Computed values

At the hybrid DFT (HSE06) level, C15H12FN3O2 (space group P-1, no. 2) shows a calculated E_g^dir of 3.66 eV and a calculated band-gap energy (incl. SOC) of 3.63 eV.

At the DFT (r2SCAN) level, ordered Sr0.5Ca0.5GaSi (space group P6_3/mmc, no. 194) shows a color coordinate L* of 69, an a* coordinate in CIELAB color space of -7, a b* value of -6 and a chroma in the CIE L*a*b* colour space of 9.